{"formula": "NbRu2Fe", "sg": "I4/mmm, No. 139", "xc": "PBEsol", "remark": "another spin order may be lower", "total spin moment [μB/formula unit]": 4.51}
{"formula": "W4CrFePtCu", "sg": "Pma2, No. 28", "xc": "r2SCAN", "total spin moment [μB/formula unit]": 1.13}
{"formula": "PtAg2", "sg": "Immm", "xc": "r2SCAN", "total spin moment [μB/formula unit]": 0.00}
{"formula": "NpCo2Ge2", "sg": "I4/mmm, No. 139", "xc": "rev-vdW-DF2+U+SOC", "total spin moment [μB/formula unit]": 0.04}
{"formula": "NaAu3Zn2", "sg": "P6/mmm, No. 191", "xc": "PBE", "total spin moment [μB/formula unit]": 0.00}
{"formula": "RbClO4", "sg": "P21/m, No. 11", "xc": "r2SCAN+rVV10", "total spin moment [μB/formula unit]": 0.00}
{"formula": "LiSbO2", "sg": "C2/c", "xc": "r2SCAN", "total spin moment [μB/formula unit]": 0.00}
{"formula": "CsCaMnCl6", "sg": "C2, No. 5", "xc": "HSE12", "total spin moment [μB/formula unit]": 4.00}
{"formula": "Ni5Pb", "sg": "R32, No. 155", "xc": "PBEsol", "remark": "another spin order may be lower", "total spin moment [μB/formula unit]": 0.52}
{"formula": "Sr3CuTa2O9", "sg": "C2/m, No. 12", "xc": "r2SCAN+U", "total spin moment [μB/formula unit]": 0.00}
{"formula": "α-Ti3AlC2", "xc": "r2SCAN", "total spin moment [μB/formula unit]": 0.00}
{"formula": "MgMnTe2", "sg": "P3m1", "xc": "rSCAN", "remark": "not the ground state", "total spin moment [μB/formula unit]": 5.0}
{"formula": "Tb2MgPd2", "sg": "P4/mbm, No. 127", "xc": "r2SCAN", "remark": "4f moments left out", "total spin moment [μB/formula unit]": 0.00}
{"formula": "BaMnZnF6", "sg": "P312, No. 149", "xc": "PBEsol", "total spin moment [μB/formula unit]": 5.00}
{"formula": "Y4BiO4I", "sg": "Cmmm, No. 65", "xc": "r2SCAN", "total spin moment [μB/formula unit]": 0.00}
{"formula": "LuPaO4", "sg": "P4/mmm, No. 123", "xc": "r2SCAN", "total spin moment [μB/formula unit]": 0.00}
{"formula": "MoTc4N3", "sg": "P-6m2, No. 187", "xc": "r2SCAN", "total spin moment [μB/formula unit]": 0.00}
{"formula": "GeSi7N16", "sg": "R-3, No. 148", "xc": "r2SCAN", "total spin moment [μB/formula unit]": 0.00}
{"formula": "elpasolite K2LiScF6", "xc": "r2SCAN", "total spin moment [μB/formula unit]": 0.00}
{"formula": "SrCaZn2", "sg": "Pmmn, No. 59", "xc": "r2SCAN", "total spin moment [μB/formula unit]": 0.00}
{"formula": "BaRh4Sb12", "sg": "Im-3", "xc": "r2SCAN+rVV10", "total spin moment [μB/formula unit]": 0.00}
{"formula": "MnFeNi2", "sg": "Pmmm, No. 47", "xc": "r2SCAN", "total spin moment [μB/formula unit]": 0.00}
{"formula": "Cs2Zr5Xe3S10", "sg": "C2/m", "xc": "r2SCAN", "total spin moment [μB/formula unit]": 0.00}
{"formula": "Zn3(BO3)2", "sg": "P-1", "xc": "HSE06", "total spin moment [μB/formula unit]": 0.00}
{"formula": "MgMnIr2", "sg": "R-3m, No. 166", "xc": "PBEsol", "total spin moment [μB/formula unit]": 0.00}
{"formula": "Ti4InN", "sg": "P63/mmc, No. 194", "xc": "r2SCAN", "remark": "the magnetic order is undecided", "total spin moment [μB/formula unit]": 0.00}
{"formula": "Cu2SiO4", "sg": "I41/amd, No. 141", "xc": "r2SCAN", "total spin moment [μB/formula unit]": 0.00}
{"formula": "Y4NiRu3", "sg": "I4/mmm, No. 139", "xc": "r2SCAN", "total spin moment [μB/formula unit]": 0.34}
{"formula": "CoAgRu6", "sg": "P2/m, No. 10", "xc": "PBEsol", "remark": "another spin order may be lower", "total spin moment [μB/formula unit]": 1.46}
{"formula": "YOsGa2", "sg": "Cmcm", "xc": "r2SCAN", "total spin moment [μB/formula unit]": 0.00}
{"formula": "SrAu2GeS4", "sg": "P-421c, No. 114", "xc": "r2SCAN+rVV10", "total spin moment [μB/formula unit]": 0.00}
{"formula": "Zn2TiSnN4", "sg": "Pmn21, No. 31", "xc": "r2SCAN", "total spin moment [μB/formula unit]": 0.00}